DFT results

Formula	Symmetry	Case	Theory	Remark	Result
BCaLuO4	Pnma	-	r2SCAN	-	energy separation between the two highest valence bands 0.00 eV
HfO12Sr4Zr3	P-1	-	HSE06	-	theoretical fundamental gap including spin–orbit effects 5.39 eV
AgCdCuSe4Si	I-4	-	r²SCAN+SOC	The undoped crystal's own electrons and holes change the coefficient by 10 μV/K or more up to 10¹⁸ per cm³ at 600 K and up to 10¹⁹ at 900 K, and the second set's often at heavier doping and lower temperature too. Those values, of which some even have their sign reversed, hang on the gap, and on giving electrons and holes the same relaxation time. r2SCAN usually makes a gap too narrow. HSE06 gives these bands a gap of 1.32 eV	Seebeck tensor component S_aa at 600 K without doping -410 μV/K; Seebeck tensor component S_aa at 900 K without doping -270 μV/K; Seebeck coefficient S_c of the undoped material at 600 K -411 μV/K; Seebeck coefficient S_c of the undoped material at 900 K -277 μV/K
BC3K2N3	Fdd2	-	r2SCAN	-	energy separation between the two highest valence bands 0.01 eV
Ca2Ga4MnPt3	P-4m2	-	r2SCAN	-	maximum sphere-projected spin moment 3.82 Bohr magnetons
GaAl2BP4	Pmm2	-	PET-OMat-S (machine-learned potential)	-	ΔE_f -0.39 eV per atom
theta-alumina	-	vanadium dopant on an aluminum site, Wyckoff site 4i, x = 0.34, y = 0, z = 0.18	HSE06	-	(+2/+1) thermodynamic transition level above the valence band edge 0.32 eV; (+2/+1) thermodynamic transition level below the conduction band edge 6.26 eV; (+1/0) thermodynamic transition level above the valence band edge 2.04 eV; (+1/0) thermodynamic transition level below the conduction band edge 4.54 eV; (0/-1) thermodynamic transition level above the valence band edge 4.64 eV; (0/-1) thermodynamic transition level below the conduction band edge 1.94 eV
PbCN2	Pnma	-	HSE06	-	theoretical minimum direct band gap 2.87 eV; theoretical fundamental gap including spin–orbit effects 2.37 eV; theoretical minimum direct band gap with spin-orbit coupling 2.71 eV
Cu2Ga2Te3S	C2	Cu vacancy	DD-RSH-CAM	-	(0/-1) thermodynamic transition level above the valence band edge 0.04 eV; (0/-1) thermodynamic transition level below the conduction band edge 1.77 eV
LiS3SbSr	P21/c	holes	HSE06+SOC	-	highest power factor normalised by the relaxation time at 300 K 6.2 ×10¹⁰ W/(m K² s); highest power factor normalised by the relaxation time at 600 K 15 ×10¹⁰ W/(m K² s); highest power factor normalised by the relaxation time at 900 K 19 ×10¹⁰ W/(m K² s)
Ga4AlBN6	R3	at 6 GPa	PET-OMAD-S (machine-learned potential)	without LO-TO splitting	maximum zone-center phonon frequency (no LO-TO splitting) 809 cm⁻¹
RbKNpBr6	P-31c	-	r²SCAN+rVV10	-	E above hull 50 meV atom⁻¹; cohesive energy of the solid 3.54 eV per atom; ρ_calc 3.88 g/cc; SOC-corrected formation energy -1.805 eV per atom
a-Si–C–H (38 at.% Si, 53 at.% C and 9 at.% H, 2.538 g/cc)	-	-	r²SCAN+rVV10	a learned potential made the glass	harmonic heat capacity at 500 K 1.09 J/(g K); harmonic heat capacity at 600 K 1.17 J/(g K)
CsGePuTe3	P21/m	-	r²SCAN+rVV10	-	E above hull 36 meV atom⁻¹; cohesive energy of the solid 3.65 eV per atom; ρ_calc 5.84 g/cc; SOC-corrected formation energy -0.958 eV per atom
a-Si0.4N0.4O0.2	-	interstitial carbon atom	HSE06	this method failed its lab check in oxides; a learned potential made the glass	std. dev. of the +2/+1 charge transition level (above VBM, over sites) 0.44 eV; std. dev. of the +1/0 charge transition level (above VBM, over sites) 0.74 eV; std. dev. of the 0/-1 charge transition level (above VBM, over sites) 0.48 eV; std. dev. of the -1/-2 charge transition level (above VBM, over sites) 0.90 eV; std. dev. of the +2/0 charge transition level (above VBM, over sites) 0.56 eV; std. dev. of the 0/-2 charge transition level (above VBM, over sites) 0.49 eV
BaCd2O8P2	R-3	-	r2SCAN	-	electric field gradient (EFG) V_zz at phosphorus nuclei -3.07 ×10²¹ V/m²; η of the EFG at P 0.00
ScInO3	P63/mmc	-	GW (G0W0@PBEsol)	-	theoretical band gap 3.63 eV
GeN3Sr3	R-3	(01-12) surface, outermost layer Sr, subsurface N	r2SCAN	-	surface formation energy 0.75 J/m^2
KPaSSe2	P4/mmm	-	r²SCAN+rVV10	-	theoretical minimum direct band gap 1.09 eV; theoretical fundamental gap including spin–orbit effects 0.81 eV
Tutton salt Tl2Mn(SeO4)2·6H2O	-	-	r²SCAN+U	-	theoretical band gap 3.27 eV
ZnMnO3	Cmcm	-	PBEsol+DMFT	-	long-time d-shell moment in the paramagnet (maximum over sites) 2.841 Bohr magnetons; largest instantaneous d-shell magnetic moment 3.049 Bohr magnetons
Gd4O12Zr3	P-1	evaluated at temperature T = 600 K	r2SCAN	-	median phonon mean free path for heat conduction 19 nm; median group velocity of heat-carrying phonons 3.1 km/s; τ_median of heat-conducting phonons 5.7 ps
LiPu2RbS4	Cmcm	-	r2SCAN	-	E above hull 0.0 meV atom⁻¹; cohesive energy of the solid 4.53 eV per atom; ρ_calc 5.79 g/cc; SOC-corrected formation energy -1.933 eV per atom
CaF6He2Hf	Fm-3m	-	r2SCAN	-	lowest ω_opt(Γ) (< 0 if imaginary) 46.05 cm⁻¹; average high-frequency dielectric constant 1.915; directionally averaged long-wavelength refractive index 1.384; n_e − n_o 0.000